Simulation summary

Task: estimate the PET-OMat-S (machine-learned potential) result for CoNiSi₂ (P2₁, no. 4).
Answer: volume of the unit cell (8 atoms) 88.68 Å³ and volume per atom 11.09 Å³

Q: What does HSE06 give for ScPd4AlGa2 (P4/mmm)?
A: The volume of the unit cell (Z = 1) is 121.6 Å³.

Task: estimate the GGA-PBE result for GaAlNP (P3m1, no. 156).
Answer: volume of the unit cell (4 atoms) 63.73 Å³ and volume per atom 15.93 Å³

Q: What does r²SCAN give for Ta₂CrFeRu₂ (C2/m, no. 12) (remark: doubtful)?
A: The volume of the unit cell is 174.3 Å³ and the number of formula units Z is 2.